Simulation summary

Calculations on Zn4Te2SSe (No. 1) with PET-OMat-S (machine-learned potential) yield a unit cell volume of 614.2 Å³ and a number of formula units Z of 3. With DFT-r2SCAN, we obtain for ScIr2 (P63/mmc) a cell volume of 397.4 Å³ and a number of formula units Z of 8. With DFT-r2SCAN, we obtain for Sc3Ti5C8 (R-3m) a volume of the unit cell (hexagonal axes, Z = 3) of 530.7 Å³. With DFT-r2SCAN, we obtain for Ti3NbO7N (No. 8) a cell volume of 283.9 Å³, a number of formula units Z of 2 and a volume per atom of 11.83 Å³. With DFT-PBEsol, we obtain for LaThN2I (P21/m) a volume of the unit cell of 249.4 Å³, a number of formula units Z of 2 and a volume per atom of 24.94 Å³. Calculations on NaAgSe (P4/nmm) with DFT-PBEsol yield a volume of the unit cell of 136.5 Å³ and a number of atoms in the cell of 6. With SevenNet-0 (machine-learned potential), we obtain for CsMgAgO2 (No. 67) a conventional cell volume of 406.3 Å³ and a number of atoms in the cell of 20. Calculations on Zn3AsPO8 (No. 1) with r2SCAN+D3(BJ) yield a unit cell volume of 148.5 Å³ and a number of atoms in the cell of 13.